Computed values

Calculations on Y$_3$Mg$_3$Ag$_2$Au (P$\bar{6}$2m) with r2SCAN meta-GGA yield an elastic constant (C11) of 86.9 GPa, an elastic constant (C12) of 48.3 GPa, an elastic constant (C13) of 61.4 GPa, an elastic constant (C33) of 76.2 GPa and an elastic constant (C44) of 36.3 GPa.
Calculations on Fe$_3$Pt$_4$Cu$_2$ (C2/m) with r2SCAN meta-GGA yield an elastic constant (C44) of 116 GPa, an elastic constant (C55) of 62.7 GPa, an elastic constant (C66) of 95.8 GPa, an elastic constant (C15) of 47.4 GPa, an elastic constant (C25) of -1.2 GPa and an elastic constant (C35) of -24.8 GPa.
Calculations on Y$_4$GaPTe$_2$ (P2/m) with r2SCAN+rVV10 yield an elastic constant (C46) of 20.4 GPa.
Calculations on Ir3Zn2 (R-3m) with r2SCAN meta-GGA yield an elastic constant (C11) of 457 GPa, an elastic constant (C12) of 156 GPa, an elastic constant (C13) of 156 GPa, an elastic constant (C33) of 453 GPa, an elastic constant (C44) of 71.7 GPa and an elastic constant (C14) of -23.9 GPa.
With r2SCAN+rVV10 and r2SCAN, we obtain for indium monotelluride (InTe) (R3m) an elastic constant (C11) of 57.4 GPa, an elastic constant (C12) of 18.1 GPa, an elastic constant (C13) of 10.8 GPa, an elastic constant (C33) of 27.6 GPa, an elastic constant (C44) of 9.5 GPa and an elastic constant (C14) of 2.7 GPa.
With r2SCAN meta-GGA, we obtain for TiRuPtAl (I$\bar{4}$m2) an elastic constant (C11) of 340 GPa, an elastic constant (C12) of 178 GPa, an elastic constant (C13) of 158 GPa, an elastic constant (C33) of 346 GPa, an elastic constant (C44) of 111 GPa and an elastic constant (C66) of 173 GPa.
With r2SCAN meta-GGA, we obtain for Mg$_2$PtAu$_6$ (C2/m) an elastic constant (C44) of 51.8 GPa, an elastic constant (C55) of 35.2 GPa, an elastic constant (C66) of 51.3 GPa, an elastic constant (C15) of -3.5 GPa, an elastic constant (C25) of 6.5 GPa and an elastic constant (C35) of -1.3 GPa.
With r2SCAN meta-GGA, we obtain for Mo8P5 (Pm) an elastic constant (C11) of 364 GPa, an elastic constant (C12) of 174 GPa, an elastic constant (C13) of 192 GPa, an elastic constant (C22) of 373 GPa, an elastic constant (C23) of 173 GPa and an elastic constant (C33) of 378 GPa.
Calculations on Ag$_5$TeO$_6$ (C2/m) with r2SCAN meta-GGA (remark: elastically unstable) yield an elastic constant (C11) of 110 GPa, an elastic constant (C12) of 86.0 GPa, an elastic constant (C13) of 82.9 GPa, an elastic constant (C22) of 124 GPa, an elastic constant (C23) of 78.0 GPa and an elastic constant (C33) of 128 GPa.
With r2SCAN meta-GGA, we obtain for VCrB$_4$ (Immm) an elastic constant (C11) of 641 GPa, an elastic constant (C12) of 101 GPa, an elastic constant (C13) of 118 GPa, an elastic constant (C22) of 642 GPa, an elastic constant (C23) of 77.7 GPa and an elastic constant (C33) of 329 GPa.
With r2SCAN meta-GGA, we obtain for CaIn2S4 (Imma) an elastic constant (C11) of 101 GPa, an elastic constant (C12) of 39.3 GPa, an elastic constant (C13) of 55.2 GPa, an elastic constant (C22) of 111 GPa, an elastic constant (C23) of 60.0 GPa and an elastic constant (C33) of 87.4 GPa.
With r2SCAN meta-GGA, we obtain for Ti$_3$Pt$_2$Zn$_2$ (Cmmm) an elastic constant (C44) of 38.4 GPa, an elastic constant (C55) of 93.1 GPa and an elastic constant (C66) of 105 GPa.